{"formula": "trigonal cobalt(II) antimonate", "sg": "P-31m, #162", "xc": "PBEsol, harmonic", "highest phonon frequency calculated with PBEsol [cm⁻¹]": 637, "most negative phonon frequency (PBEsol, 0 if no imaginary modes) [cm⁻¹]": 0, "lowest Γ-point optical phonon frequency (PBEsol, negative if imaginary) [cm⁻¹]": 104}